Computed values

r2SCAN with HSE06 band edges predicts that a substitutional O impurity at the N site in BeLiN (P2₁/c) (growth conditions most conducive to defect formation) has a formation energy with Fermi level in mid gap of -0.01 eV.

r2SCAN with HSE06 band edges predicts that F vacancy in Rb2MoO2F4 (Ama2) (site 8c at 0.07 0.38 0.74, in the growth that favours it most) has a formation energy with Fermi level in mid gap of -0.38 eV.

r2SCAN+rVV10 with HSE06 band edges predicts that a substitutional Cr impurity at the Ti site in TiBa₄Sb₄ (P4₂/nmc) (growth conditions most conducive to defect formation) (remark: further charges may be stable) has a formation energy with Fermi level in mid gap of 0.96 eV.

r2SCAN with HSE06 band edges gives H at an interstitial site in yttrium gallium garnet (Ga₅Y₃O₁₂) (growth conditions most conducive to defect formation) a formation energy with Fermi level in mid gap of 0.62 eV.

r2SCAN with HSE06 band edges gives Na vacancy in NaErS2 (R-3m) (in the growth that favours it most) (remark: further charges may be stable) a formation energy with Fermi level in mid gap of 0.17 eV.

r2SCAN+rVV10 with HSE06 band edges predicts that P on Si's site in CdSiSb2 (I-42d) (in the growth that favours it most) (remark: further charges may be stable) has a formation energy with Fermi level in mid gap of 1.28 eV.

r2SCAN+rVV10 with HSE06 band edges predicts that a Hg antisite on the In site in InHgAsSe (R3m) (growth conditions most conducive to defect formation) has a formation energy with Fermi level in mid gap of 1.02 eV.

r2SCAN+rVV10 with HSE06 band edges gives Al vacancy in Ba2CaAl2As4 (C2/m) (in the growth that favours it most) (remark: further charges may be stable) a formation energy with Fermi level in mid gap of 0.97 eV.

r2SCAN with HSE06 band edges gives H at an interstitial site in ZnBeSi₂As₄ (I4̄) (growth conditions most conducive to defect formation) a formation energy with Fermi level in mid gap of 1.99 eV.

r2SCAN+rVV10 with HSE06 band edges predicts that a missing Bi atom in tetradymite (Bi₂Te₂S) (R3̄m) (growth conditions most conducive to defect formation) has a formation energy with Fermi level in mid gap of 1.27 eV.

r2SCAN with HSE06 band edges predicts that a substitutional Pm impurity at the Rb site in monoclinic TaRbO₃ (4i, frac. coords. 0.34 0 0.26, growth conditions minimizing the defect's E_form) (remark: further charges may be stable) has a formation energy with Fermi level in mid gap of -1.41 eV.

r2SCAN with HSE06 band edges predicts that a substitutional vanadium impurity at the Zn site in Zn₂SeS (P4̄m2) (growth conditions most conducive to defect formation) has a formation energy with Fermi level in mid gap of 1.10 eV.

r2SCAN with HSE06 band edges predicts that H at an interstitial site in Sr₆CaZrB₆O₁₈ (R3̄) (growth conditions most conducive to defect formation) has a formation energy with Fermi level in mid gap of 1.35 eV.

r2SCAN+rVV10 with HSE06 band edges predicts that O on As's site in CdInAsS (R3m) (in the growth that favours it most) has a formation energy with Fermi level in mid gap of 1.14 eV.

r2SCAN with HSE06 band edges gives H at an interstitial site in AlCuCl₄ (P4̄2c) (growth conditions most conducive to defect formation) a formation energy with Fermi level in mid gap of 2.03 eV.

r2SCAN with HSE06 band edges gives a substitutional Sn impurity at the In site in hexagonal InYO₃ (P6₃cm) (growth conditions most conducive to defect formation) (remark: further charges may be stable) a formation energy with Fermi level in mid gap of -0.79 eV.

r2SCAN with HSE06 band edges gives a substitutional Tb impurity at the Na site in Ga₂Na₈O₇ (P2₁/c) (Wyckoff 4e, fractional coordinates (0.39, 0.74, 0.47), defect formation energy minimized over allowed chemical potentials) (remark: further charges may be stable) a formation energy with Fermi level in mid gap of -0.47 eV.

r2SCAN with HSE06 band edges predicts that a substitutional K impurity at the Ba site in Ga₄CaBaO₈ (Imm2) (growth conditions most conducive to defect formation) (remark: further charges may be stable) has a formation energy with Fermi level in mid gap of 0.32 eV.

r2SCAN with HSE06 band edges predicts that a missing Ag atom in argyrodite Ag₈GeS₆ (Wyckoff position 4a at (0.01, 0.02, 0), chemical potentials most favourable to the defect) has a formation energy with Fermi level in mid gap of 0.26 eV.

r2SCAN with HSE06 band edges gives a substitutional B impurity at the Pb site in PbCa₂ (Pnma) (growth conditions most conducive to defect formation) a formation energy with Fermi level in mid gap of 1.83 eV.

r2SCAN with HSE06 band edges gives a substitutional Sb impurity at the Ge site in Ag₂GeS₃ (Cmc2₁) (growth conditions most conducive to defect formation) a formation energy with Fermi level in mid gap of 0.74 eV.

r2SCAN+rVV10 with HSE06 band edges predicts that a Zr antisite on the Sn site in Sn₂Zr₃Se₈ (C2/m) (growth conditions most conducive to defect formation) (remark: further charges may be stable) has a formation energy with Fermi level in mid gap of 0.52 eV.

r2SCAN with HSE06 band edges gives a Ge antisite on the N site in wurtzite-derived MgGeN₂ (Wyckoff position 4a at (0.1, 0.14, 0.41), chemical potentials most favourable to the defect) (remark: further charges may be stable) a formation energy with Fermi level in mid gap of 4.60 eV.

r2SCAN with HSE06 band edges gives a missing O atom in Al₂BaO₄ (P6₃22) (2c (1/3, 2/3, 0.25), at the chemical potentials most favorable to the defect) (remark: further charges may be stable; The perfect crystal gains by a distortion that a defect or a carrier set off in another calculation, so it is probably unstable at 0 K, and these numbers are for the undistorted form) a formation energy with Fermi level in mid gap of 0.42 eV.